Calculated properties

Formula  Symmetry  Functional  Remark  Intrinsic charge-carrier density (ni, 300 K) [cm⁻³]  Intrinsic charge-carrier density (ni, 600 K) [cm⁻³]  Intrinsic charge-carrier density (ni, 900 K) [cm⁻³]
As2 Fe1  #58  r2SCAN with spin–orbit coupling  The undoped crystal's own electrons and holes change the coefficient by 10 μV/K or more up to 10¹⁹ per cm³ at 600 K and up to 10²⁰ at 900 K, and the second set's often at heavier doping and lower temperature too. Those values, of which some even have their sign reversed, hang on the gap, and on giving electrons and holes the same relaxation time. r2SCAN usually makes a gap too narrow. HSE06 gives these bands a gap of 1.29 eV  1.2e+16  5e+18  5.2e+19